DFT results

According to r²SCAN, CuSbSe (Pmn2$_1$) has a total spin moment of 0.00 μB per formula unit. According to r²SCAN, Ti2NbO2N3 (Cmcm) has a net magnetic moment of 0.00 μB/formula unit. At the PBE+U level, VAlO3 (R-3) (remark: other calculations of this phase find no net moment) shows a net moment of 2.0 μB/formula unit. According to r2SCAN+U, Li3Mn2Fe3O8 (R-3m) has a net magnetic moment of 5.00 μB per formula unit. At the r2SCAN+rVV10 level, Eu2P2O7 (C2/m) shows a magnetic moment per formula unit of 14.00 μB. At the r²SCAN level, Ca$_3$MgH$_2$ (Cmcm) (remark: the magnetic order is undecided) shows a total spin moment of 0.17 μB/formula unit. At the r²SCAN level, NaSr2ReO6 (I4/m) shows a net magnetisation per formula unit of 0.00 μB. According to r²SCAN, Pd$_6$Sn$_2$Si (P$\bar{6}$2m) has a total spin moment per formula unit of 0.00 μB.